Calculated properties

* BaCaMn2O6 in P4/mmm: DFT (r2SCAN) (remark: not the ground state) total spin moment per formula unit 6.06 μB
* HfMn6Ga2Ge4 in P6/mmm: DFT (r2SCAN) net magnetic moment 12.92 μB per formula unit